Calculated properties

Compound, Space group, Theory, Result
EuPdSb, Pnma, r²SCAN, unit cell volume (Z = 4) 285.2 Å³
orthorhombic BaI2, Pnma, HSE06, cell volume V (12 atoms) 522.1 Å³; volume per atom 43.51 Å³
monoclinic BrO5ScZr2, P2_1/c, r²SCAN+D4, unit cell volume 504.0 Å³; number of formula units Z 4; volume per atom 14.00 Å³
FeAlSb, Ima2, r²SCAN+rVV10, conventional cell volume (Z = 4) 196.6 Å³
triclinic C13H20ClGaN2O2, P-1, r²SCAN+rVV10, volume of the conventional unit cell 696.5 Å³; number of formula units Z 2; volume per atom 8.930 Å³
magnesite (MgCO3), R-3c, LDA, unit cell volume (hexagonal axes) 267.8 Å³; number of formula units Z 6
Na2Hg(SO4)2, C2/c, r²SCAN, conventional cell volume 666.6 Å³; number of formula units Z 4
orthorhombic AlB7P8, Pmm2, GFN1-xTB (tight binding), conventional cell volume 273.1 Å³; number of formula units Z 1; volume per atom 17.07 Å³
trigonal Fe5Ge, P-3m1, r²SCAN+rVV10, unit cell volume 70.86 Å³; number of atoms in the cell 6
rhombohedral CuSTeY, R-3m, PBEsol, "volume of the conventional unit cell (hexagonal axes, Z = 6) 546.3 Å³"
orthorhombic NiO6RuTa, Pmn2_1, r²SCAN+U, unit cell volume 393.1 Å³; number of atoms in the cell 36; volume per atom 10.92 Å³
tetragonal Ni2Pd2Pt3, I4mm, PET-OMat-S (machine-learned potential), unit cell volume (14 atoms) 198.2 Å³; volume per atom 14.16 Å³
Li6BSi2, P-62m, PBE, unit cell volume 119.0 Å³; number of formula units Z 1; volume per atom 13.22 Å³
half-Heusler LuPtBi, F-43m, PBEsol, unit cell volume (Z = 4) 284.8 Å³
orthorhombic AgGdMg3Pd2Y2, Amm2, r²SCAN, volume of the conventional unit cell (Z = 2) 401.4 Å³; volume per atom 22.30 Å³
Pr5Si3O12N, P63/m, r²SCAN, cell volume V (Z = 2) 580.0 Å³
tetragonal In2La5N2Sc, I4/mmm, HISS, volume of the conventional unit cell (Z = 2) 509.8 Å³
monoclinic Ge3Hf2SiV6, C2, PBEsol, volume of the conventional unit cell 355.3 Å³; number of formula units Z 2
SiZrTi2O8, P422, PBEsol, volume of the unit cell (Z = 1) 114.1 Å³; volume per atom 9.504 Å³
rhombohedral Cd2GeO6Sn, R3, PBEsol, unit cell volume (hexagonal axes) 340.2 Å³; number of formula units Z 3
orthorhombic GaNV3, Cmcm, PBEsol, unit cell volume 232.1 Å³; number of atoms in the cell 20; volume per atom 11.60 Å³
tetragonal BiNO4, I4_1/amd, SevenNet-l3i5 (machine-learned potential), unit-cell volume (Z = 4) 305.7 Å³
hexagonal Ga3NiPt2Ti3, P-62m, PBEsol, conventional cell volume 130.8 Å³; number of formula units Z 1
trigonal ordered CdS0.5Te0.375Se0.125, P3m1, PET-OMAD-S (machine-learned potential), conventional cell volume (16 atoms) 456.1 Å³